Calculations on Pb2Bi2AsPO10 (P1) with r2SCAN+rVV10 yield a conventional cell volume of 242.3 Å³ and a number of formula units Z of 1. Calculations on CrCoGe (P63/mmc) with r²SCAN yield a cell volume of 74.88 Å³, a number of formula units Z of 2 and a volume per atom of 12.48 Å³. Calculations on HgMg2Te2Se (P3m1) with MACE-MPA-0 (machine-learned potential) yield a unit-cell volume (6 atoms) of 200.8 Å³. With r²SCAN, we obtain for hexagonal La3CuGeS7 (P63) a conventional cell volume of 550.6 Å³ and a number of atoms in the cell of 24. Calculations on monoclinic potassium orthotungstate (K2WO4) (C2/m) with optB88-vdW yield a unit cell volume (Z = 4) of 509.0 Å³ and a volume per atom of 18.18 Å³. Calculations on Cu3ScGeSe4 (P-43m) with r²SCAN yield a unit-cell volume (Z = 1) of 208.1 Å³. Calculations on trigonal ScBN2 (P3m1) with GGA-PBE yield a unit-cell volume (4 atoms) of 41.26 Å³. Calculations on InGa3P2Sb2 (Fmm2) with GGA-PBEsol yield a conventional cell volume of 813.0 Å³ and a number of formula units Z of 4. With r²SCAN, we obtain for tetragonal Ba2Ag2SeTeH2 (P4mm) a volume of the unit cell of 189.0 Å³ and a number of formula units Z of 1. With r²SCAN, we obtain for orthorhombic ScCoSi (Pnma) a cell volume of 174.1 Å³ and a number of formula units Z of 4. Calculations on hexagonal HfFe6Si6 (P6/mmm) with GGA-PBE (remark: not the ground state) yield a unit-cell volume of 161.1 Å³ and a number of formula units Z of 1. With HSE, we obtain for rhombohedral SrHgC2O6 (R-3) a volume of the unit cell (hexagonal axes) of 403.9 Å³, a number of atoms in the cell of 30 and a volume per atom of 13.46 Å³. With MACE-MPA-0 (machine-learned potential), we obtain for TaMoPt4 (Pmmm) a unit cell volume of 94.96 Å³ and a number of atoms in the cell of 6. Calculations on trigonal Cu3Sc3SeS5 (P31m) with GGA-PBEsol yield a unit-cell volume of 247.3 Å³ and a number of atoms in the cell of 12. Calculations on trigonal CsTiO6Cl (P312) with r²SCAN yield a unit cell volume of 138.9 Å³ and a number of atoms in the cell of 9. Calculations on monoclinic VH4O2ICl (Cm) with AM05 (remark: not the ground state) yield a volume of the unit cell (18 atoms) of 268.8 Å³ and a volume per atom of 14.94 Å³.